PBE0 gives a complex of Hf-site Ba and O-site N (Ba_Hf–N_O) in m-hafnium oxide (remark: Ba_Hf–N_O(+4) may not be converged; the host may rearrange around Ba_Hf–N_O(+3); the host may rearrange around Ba_Hf–N_O(+4)) a transition level ε(4+/3+) measured from the VBM of 0.61 eV.
DFT-r2SCAN predicts that Zr-site Hf (Hf_Zr) (8-fold site) in Zr5Si3N [P6_3/mcm, #193] (1 in 20) has a substitution energy of 0.08 eV.
rigid-ion Morse (force field) gives NaCl-type barium oxide (at 1 GPa) a V/N of 20.5 Å³ per atom.
r2SCAN+rVV10 predicts that YSb(100) (Fm-3m) on top of GeSe(100) (Pnma) has a minimum interfacial distance of 2.83 Å and an interface dipole barrier of -0.340 eV.
rSCAN gives cadmium selenide [P6_3/mmc, #194] (started as NiAs type) (remark: doubtful: it includes the strain energy of another functional's geometry) an enthalpy of formation of -0.61 eV per atom. In experiments on CdSe (hexagonal, P63mc), the formation enthalpy is -136 kJ/mol.
DFT-r2SCAN gives Pt3NiMg4 [I4/mmm, #139] (remark: elastically unstable) an elastic constant C11 of 219 GPa, an elastic constant C12 of 39.2 GPa, an elastic constant C13 of 103 GPa, an elastic constant C33 of 187 GPa, an elastic constant C44 of 80.4 GPa and an elastic constant C66 of -38.5 GPa.
DFT-r2SCAN predicts that AuRhZrSc [P4mm, #99] has an EFG Vzz (Sc) of 0.04 ×10²¹ V/m², an EFG Vzz (Zr) of -1.40 ×10²¹ V/m², a ηQ(Zr) of 0.00, a magnitude of the Zr quadrupole coupling constant of 5.94 MHz and a Zr NQR frequency ν_NQR (highest line) of 1.78 MHz.
r2SCAN+SOC gives RuNiFeV [Pmmm, #47] a MCA constant of 1.04 MJ/m³, a magnetic anisotropy energy (MAE) of 0.16 meV per magnetic atom, a magnetocrystalline anisotropy field μ₀H_A of 4.5 T, a magnetic hardness parameter √(K/(μ₀M_s²)) of 1.97, a theoretical maximum energy product of 66 kJ/m³ and a net spin magnetization of 0.58 T.
DFT-r2SCAN gives SnBaSi3O9 [P-6c2, #188] a static relative permittivity of 7.5.
r2SCAN+SOC gives free holes in Zn2Cd2Te3Se [C2, #5] a thermoelectric power at 600 K and a carrier density of 1e+18 cm⁻³ of 562 uV/K, a thermoelectric power at 600 K and a carrier density of 1e+19 cm⁻³ of 367 uV/K, a thermoelectric power at 600 K and a carrier density of 1e+20 cm⁻³ of 188 uV/K and a thermoelectric power at 600 K and a carrier density of 1e+21 cm⁻³ of 67 uV/K.
DFT-HSE06 gives Al2CaSiO6 [P2_1/c, #14] a computed Eg of 6.28 eV.
r2SCAN+rVV10 gives Cd5TeS4 [I-4m2] (at 300 K) an a-axis κph within one 100 nm crystallite of 2.8 W/m-K, a lattice thermal conductivity along the b axis within a single 100 nm grain of 2.8 W/m-K and a κL along c in a single 100 nm grain of 1.3 W/m-K.
r2SCAN+rVV10 predicts that NbP(001) (I4_1md) on top of PdAs2(100) (Pa-3) has a minimum interfacial distance of 2.50 Å.
DFT-r2SCAN predicts that PuMgF5 [C2/c, #15] has a V/N of 15.3 Å³ per atom.
DFT-r2SCAN predicts that HgMgS2 [Cm, #8] has an elastic constant C11 of 92.8 GPa, an elastic constant C12 of 39.5 GPa, an elastic constant C13 of 43.8 GPa, an elastic constant C22 of 89.3 GPa, an elastic constant C23 of 49.3 GPa and an elastic constant C33 of 79.4 GPa.
AMSET without the carriers' screening of phonons (r2SCAN's bands fitted to HSE06's, with spin-orbit coupling) predicts that Ga2Ag2Te3S [C2, #5] (temperature: 600, bands: hse06, carriers: holes, doping: 19) has a hole mobility at 600 K (AMSET) of 32 cm² V⁻¹ s⁻¹, an AMSET hole mobility along the second-best axis at 600 K of 25 cm² V⁻¹ s⁻¹, a relative contribution of polar optical phonons to hole scattering in the pure crystal at 600 K of 93 %, a polar optical phonon scattering rate of holes in the pure crystal at 600 K of 83.4 per ps, a hole drift mobility μ computed using AMSET at a carrier density of 10¹⁹ cm⁻³ and 600 K of 24 cm² V⁻¹ s⁻¹ and a p-type conductivity at p = 10¹⁹ cm⁻³ and 600 K (AMSET) of 39 S/cm.
DFT-r2SCAN predicts that In2TiHf [P4/mmm, #123] has an EFG Vzz (Hf) of 16.5 ×10²¹ V/m², a ηQ(Hf) of 0.07, a magnitude of the Hf quadrupole coupling constant of 1347 MHz, a Hf NQR frequency ν_NQR (highest line) of 289 MHz, an EFG Vzz (Ti) of -2.90 ×10²¹ V/m² and a ηQ(Ti) of 0.28.
DFT-r2SCAN predicts that ScBiS2 [C2/c, #15] has a hyperbolic window width ΔE of 1.16 eV, a chroma in the L*a*b* color space of 5, a L* colour parameter of 67, an a* of -2, a CIELAB yellow-blue coordinate b* of 4 and a minimum principal-axis plasma energy ħω_p,min of 0.80 eV.
DFT-r2SCAN gives PdCa2H6 [I4/mmm, #139] a small-sphere absorption in water over the 400–700 nm range of 43 μm²/μm³ and a small-sphere absorption in water over the 700–1350 nm range of 3.8 μm²/μm³.
DFT-r2SCAN gives cubic niobium-tin a reflectance (λ = 450 nm) of 54 %, a reflectance (λ = 550 nm) of 54 %, a reflectance (λ = 633 nm) of 58 % and a reflectance (λ = 650 nm) of 58 %.
DFT-PBEsol gives a (10-10)-oriented film of BiAu (about 12 Å thick, with Sb for the outermost Bi) a workfunction of 4.49 eV.
G0W0 with spin-orbit coupling predicts that AlBiO3 [P2_12_12_1, #19] has a computed Eg of 4.93 eV.
DFT-PBEsol predicts that rock salt yttrium arsenide has a DOS within ~0.2 eV of EF of 0.117 states/eV per atom.
r2SCAN+rVV10 gives C15H16O4 [P2_1, #4] a computed minimum direct band gap of 3.36 eV.
DFT-r2SCAN gives Cu2Ba2O5 [Pna2_1, #33] a hole effective mass along the c axis of 7.5 m₀, a hole effective mass along b of 14 m₀ and a hole effective mass along a of 24 m₀.
r2SCAN+rVV10 shifted to the HSE06 gap predicts that CaSn2Te3 [Immm] has a computed E_onset − Eg of 0.11 eV, an optical absorption edge at 10 μm⁻¹ (direct transitions only) of 1.36 eV, a 589 nm absorption coefficient due to k-conserving transitions of 61 per μm and a theoretical maximum power conversion efficiency of a 0.5 μm thick solar cell from direct absorption of 26.4 %.
r2SCAN+SOC predicts that SnHg2Rb2Te4 [C2/m, #12] has a VB spin splitting of 0.00 meV, a valence-band spin-splitting strength αv of 0.00 eV Å, a spin-splitting energy ΔE (CB) of 0.00 meV and a SOC-induced spin-splitting parameter α (conduction band) of 0.00 eV Å.
SevenNet-l3i5 (machine-learned potential) predicts that Cu5PtCo [R3m, #160] (+1.2% biaxial strain in the (0001) plane) has an energy difference ΔE with respect to the unstrained lattice of 3.583 meV/atom and a mean in-plane stress σ∥ (positive = tensile) of 3.724 GPa.
r2SCAN+rVV10 with HSE06 band edges gives P on S's site in KCuS [Pnma] a number of unpaired electrons in the 0 charge state of 1 and a number of unpaired electrons in the -1 charge state of 0.00.
DFT-HSE06 gives the AgAsF7(001) surface [Pnma, #62] (terminated by 2 F (out of AsF2), with F, As (out of AsF2) and F beneath, from the bulk band edges) a surface ionisation energy of 11.12 eV.
AK13 gives Ca4PTe2Cl [I4/mmm, #139] an electron effective mass m* of 0.49 m₀.
r2SCAN+U predicts that NiGaB2O6 [P-1, #2] has a bulk modulus B0 of 180 GPa.